PET-MAD-S 1.6+D3(BJ) (machine-learned potential) run on monoclinic TiHf₂Si₃C₆ [Cm] finished: conventional cell volume = 299.2 Å³, number of formula units Z = 2